DFT results

- F-43m CdS(100) on P-3m1 Ag2BaS2(10-11): r²SCAN+rVV10 work of separation 0.642 J/m², shortest distance across 2.53 Å, interface dipole 0.625 eV
- Ca<sub>2</sub>FeNbO<sub>6</sub> (P2<sub>1</sub>/c): r²SCAN+U hole mass (normal to the ab plane) 1.4 m_e, hole mass (along b) 5.7 m_e, hole mass (along a) 9.2 m_e
- InAl<sub>3</sub>SbAs<sub>3</sub> (P3m1), -1.5% (10-10) biaxial strain: r²SCAN lowest optical phonon at the zone centre (negative if imaginary) 37.83 cm⁻¹
- Y<sub>6</sub>CN<sub>2</sub>S<sub>3</sub> (C2/m): r²SCAN colour CIELAB (L*) 49, colour CIELAB (a*) -11, colour CIELAB (b*) -4, colour CIELAB (C*) 12
- LiAg<sub>2</sub>AlF<sub>6</sub> (Fm-3m): r²SCAN shifted to the HSE06 gap refractive index at long wavelengths 1.58, electronic permittivity 2.49, refractive index at 589 nm 1.59, Abbe number 69, onset of direct absorption at 1 per μm 5.26 eV, calculated onset above band gap 0.91 eV
- TaMoN/H-terminated diamond(100) Schottky junction: r²SCAN with HSE06 band edges (remark: this method failed its lab check) electron barrier 3.80 eV, hole barrier 1.49 eV
- In<sub>0.375</sub>Al<sub>0.5625</sub>Ga<sub>0.0625</sub>P/Ga<sub>0.6875</sub>In<sub>0.3125</sub>As heterostructure grown on GaAs(001): HSE06+SOC electron barrier from the first layer into the second -0.365 eV, hole barrier from the first layer into the second -0.890 eV, calculated first layer's gap 2.133 eV, calculated second layer's gap 0.878 eV
- Zn<sub>0.625</sub>Mg<sub>0.375</sub>O/Zn<sub>0.9375</sub>Mg<sub>0.0625</sub>O heterostructure grown on In<sub>0.125</sub>Ga<sub>0.875</sub>N(0001): HSE06+SOC (remark: this method failed a lab check: barrier for holes) hole barrier from the first layer into the second -0.281 eV
- I4/m Hf5Te4(110) on Cmcm Sr2Ta2O7(010): r²SCAN+rVV10 with HSE06 band edges (remark: this method failed a lab check: a barrier's change between two metals on one substrate) electron barrier -0.01 eV, hole barrier 4.36 eV
- Li<sub>4</sub>Ba<sub>3</sub>Sn<sub>8</sub> (C2/m): r²SCAN electrons per atom (filled shells, Ba 5p) 6.0, band centre from the Fermi level (filled shells, Ba 5p) -14.23 eV, electrons per atom (filled shells, Sn 5s) 1.6, band centre from the Fermi level (filled shells, Sn 5s) -7.21 eV, electrons per atom (filled shells, Sn 5p) 3.2, band centre from the Fermi level (filled shells, Sn 5p) -2.30 eV
- K<sub>3</sub>PuO<sub>4</sub>(OH)<sub>2</sub>·2H<sub>2</sub>O (P2<sub>1</sub>/c): r²SCAN+U site moments (Pu) 1.05 μB
- K<sub>4</sub>OsO<sub>5</sub> (C2): HSE calculated least direct gap 2.58 eV
- AgInAlSe<sub>4</sub> (I-4): r²SCAN+rVV10 field gradient Vzz (Ag) -0.79 ×10²¹ V/m², field gradient's asymmetry (Ag) 0.00, field gradient Vzz (In) -4.47 ×10²¹ V/m², field gradient's asymmetry (In) 0.00, quadrupole coupling size (In) 83.5 MHz, highest NQR line (In) 13.9 MHz
- Sc<sub>3</sub>NiCu<sub>2</sub>Al<sub>3</sub> (P-62m): r²SCAN elastic constant (C11) 180 GPa, elastic constant (C12) 54.0 GPa, elastic constant (C13) 101 GPa, elastic constant (C33) 113 GPa, elastic constant (C44) 90.3 GPa
- K<sub>3</sub>Li<sub>3</sub>MgBr<sub>8</sub> (R-3m): r²SCAN+rVV10 calculated band gap 4.87 eV
- VWRu<sub>2</sub>Ni<sub>4</sub>Si<sub>10</sub> (C2): optB88-vdW (remark: doubtful: it includes the strain energy of another functional's geometry) energy of formation -0.22 eV per atom